Computed values

RbHSO3 (space group No. 160)
functional: r2SCAN meta-GGA
volume of the conventional unit cell (hexagonal axes, Z = 3): 273.6 Å³

Ru2CaO5 (space group No. 62)
functional: HSE06 hybrid DFT
volume of the unit cell (32 atoms): 342.4 Å³
volume per atom: 10.70 Å³

cubic CsGeCl3 (space group Pm-3m)
functional: RPBE
volume of the unit cell: 162.3 Å³
number of formula units Z: 1

SbBr3 (space group No. 148)
functional: HSE06+D3
unit cell volume (hexagonal axes): 826.8 Å³
number of atoms in the cell: 24
volume per atom: 34.45 Å³

Be2GeS4 (space group No. 82)
functional: r2SCAN+rVV10
cell volume V: 241.9 Å³
number of formula units Z: 2
volume per atom: 17.28 Å³

Sc2GaN3 (space group I4/mmm)
functional: PET-MAD-S 1.6 (machine-learned potential)
unit-cell volume (Z = 2): 129.3 Å³

forsterite (Mg2SiO4) (space group Pnma)
functional: SevenNet-l3i5 (machine-learned potential)
volume of the unit cell: 299.9 Å³
number of atoms in the cell: 28
volume per atom: 10.71 Å³

SnTlS3 (space group No. 2)
functional: r2SCAN meta-GGA
unit-cell volume (Z = 2): 276.1 Å³

CrCuS2 (space group No. 160)
functional: r2SCAN+rVV10
volume of the conventional unit cell (hexagonal axes): 193.7 Å³
number of formula units Z: 3
volume per atom: 16.14 Å³

Hf2ZrNb2N5 (space group I4mm)
functional: DFT (PBE)
cell volume V (Z = 2): 228.3 Å³

SnRb2Cl4 (space group No. 12)
functional: HSE06 hybrid DFT
remark: doubtful: it relaxed to a cell whose proportions differ from the given one's by over 8%
cell volume: 469.9 Å³
number of formula units Z: 2

AlTi3C2 (space group No. 194)
functional: revPBE
unit cell volume: 155.4 Å³
number of formula units Z: 2